Simulation summary

4H-SiC (P63mc), Al on Si's site, site 2b at 1/3 2/3 0.25; HSE06 (remark: further charges may be stable); transition level above valence band (0/-1) 0.53 eV; transition level below conduction band (0/-1) 2.62 eV [observed: SiC (4H, P63mc): defect level above the valence band 200 meV (for Al, shallow acceptor), defect level above the valence band 191 meV (for Al, acceptor, cubic site, photoluminescence)]
zircon-type hafnium(IV) silicate, V$_{\mathrm{Hf}}$–Si$_{\mathrm{Hf}}$; r2SCAN (remark: Si_Hf–v_Hf(-4) may not be converged); transition level above valence band (-2/-4) 1.01 eV
CrVO4-type InPO4 (Cmcm), N on O's site, site 8g at 0.24 0.47 0.25; r²SCAN with HSE06 band edges; transition level above valence band (0/-1) 2.33 eV; transition level below conduction band (0/-1) 2.13 eV
3R-silver indium oxide, H$_{\mathrm{i}}$ defect; r²SCAN with HSE06 band edges; transition level above valence band (+1/0) 1.56 eV; transition level below conduction band (+1/0) 0.06 eV
Be$_2$N$_2$Sr (I4/mcm), La$_{\mathrm{Sr}}$ defect; r²SCAN with HSE06 band edges; transition level above valence band (+1/0) 3.02 eV; transition level below conduction band (+1/0) 0.04 eV
As$_4$MgSn$_2$Zn (I$\bar{4}$), C$_{\mathrm{As}}$ defect; r²SCAN+rVV10 with HSE06 band edges; transition level above valence band (0/-1) 0.02 eV; transition level below conduction band (0/-1) 0.95 eV
La3GaO6 (Cmc21), La vacancy, site 8b at 0.19 0.39 0.04; HSE06; transition level above valence band (0/-1) 1.66 eV; transition level below conduction band (0/-1) 3.83 eV; transition level above valence band (-1/-3) 1.79 eV; transition level below conduction band (-1/-3) 3.69 eV
In$_2$Se$_4$Sr (Fddd), Sr$_{\mathrm{In}}$ defect, Wyck. 32h, x/a = 0.09, y/b = 0.0, z/c = 0.95; HSE06 (remark: further charges may be stable); transition level above valence band (0/-1) 0.60 eV; transition level below conduction band (0/-1) 1.95 eV
Bi$_2$O$_2$S$_3$Sr$_2$ (C2/m), N$_{\mathrm{O}}$ defect; r²SCAN with HSE06 band edges; transition level above valence band (+3/0) 0.21 eV; transition level below conduction band (+3/0) 1.86 eV; transition level above valence band (0/-1) 0.56 eV; transition level below conduction band (0/-1) 1.51 eV
BaBi$_2$Mg$_2$ (P$\bar{3}$m1), V$_{\mathrm{Ba}}$ defect; r²SCAN+rVV10 with HSE06 band edges; transition level above valence band (0/-1) 0.02 eV; transition level below conduction band (0/-1) 1.10 eV; transition level above valence band (-1/-2) 0.07 eV; transition level below conduction band (-1/-2) 1.05 eV
niningerite (magnesium monosulfide), vanadium substitutional on Mg; r²SCAN with HSE06 band edges; transition level above valence band (+2/+1) 0.41 eV; transition level below conduction band (+2/+1) 3.39 eV; transition level above valence band (+1/0) 1.45 eV; transition level below conduction band (+1/0) 2.35 eV
Ba2ScO3F (I4mm), O on F's site; r²SCAN with HSE06 band edges (remark: further charges may be stable); transition level above valence band (0/-1) 0.97 eV; transition level below conduction band (0/-1) 4.07 eV
tetragonal strontium tungsten oxide, N$_{\mathrm{O}}$ defect; HSE06; transition level above valence band (0/-1) 2.58 eV; transition level below conduction band (0/-1) 3.47 eV
HP2-silicon(IV) sulfide, S$_{\mathrm{i}}$ defect; HSE06; transition level above valence band (+1/0) 0.52 eV; transition level below conduction band (+1/0) 3.34 eV; transition level above valence band (0/-2) 3.48 eV; transition level below conduction band (0/-2) 0.38 eV
Sm2Ti2O5S2 (I4/mmm), O vacancy, site 8g at 0 0.5 0.1; HSE06 (remark: further charges may be stable; 4f levels left out); transition level above valence band (+2/+1) 1.47 eV; transition level below conduction band (+2/+1) 0.50 eV; transition level above valence band (+1/0) 1.89 eV; transition level below conduction band (+1/0) 0.08 eV
ordered Ga$_{0.125}$Al$_{0.875}$N (Cm), V$_{\mathrm{Ga}}$ defect; r²SCAN with HSE06 band edges; transition level above valence band (-2/-3) 3.25 eV; transition level below conduction band (-2/-3) 1.98 eV
InNa$_3$Se$_6$Tm$_2$ (C2/m), Na$_{\mathrm{Tm}}$ defect; r²SCAN+rVV10 with HSE06 band edges (remark: 4f levels left out); transition level above valence band (-1/-2) 0.70 eV; transition level below conduction band (-1/-2) 1.50 eV
Bi4(P2Se6)3 (P-1), F on Se's site, site 2i at 0.17 0.78 0.3; r²SCAN+rVV10 with HSE06 band edges (remark: further charges may be stable); transition level above valence band (+1/-1) 1.42 eV; transition level below conduction band (+1/-1) 0.63 eV
F$_6$IrY (R$\bar{3}$), V$_{\mathrm{F}}$ defect; DD-RSH-CAM; transition level above valence band (+1/0) 3.20 eV; transition level below conduction band (+1/0) 5.11 eV; transition level above valence band (0/-1) 5.22 eV; transition level below conduction band (0/-1) 3.08 eV
NaCl-type strontium monotelluride, Li$_{\mathrm{i}}$ defect; HSE06; transition level above valence band (+1/0) 2.40 eV; transition level below conduction band (+1/0) 0.05 eV
baddeleyite-type titanium(IV) oxide, V$_{\mathrm{O}}$ defect, on the 4e position, fractional coordinates 0.44, 0.18, 0.65; HSE06 (remark: further charges may be stable); transition level above valence band (+2/+1) 3.08 eV; transition level below conduction band (+2/+1) 0.75 eV
BaGe2P2 (P42mc), P vacancy; DD-RSH-CAM; transition level above valence band (+1/0) 0.60 eV; transition level below conduction band (+1/0) 0.63 eV; transition level above valence band (0/-1) 0.73 eV; transition level below conduction band (0/-1) 0.50 eV
InP$_3$Si (Pnma), S$_{\mathrm{P}}$ defect, Wyckoff 4c, x = 0.13, y = 0.25, z = 0.1; r²SCAN with HSE06 band edges; transition level above valence band (+1/0) 0.49 eV; transition level below conduction band (+1/0) 0.01 eV
ruthenium diselenide (RuSe$_2$) (Pa$\bar{3}$), As$_{\mathrm{Se}}$ defect; r²SCAN with HSE06 band edges; transition level above valence band (0/-1) 0.04 eV; transition level below conduction band (0/-1) 1.22 eV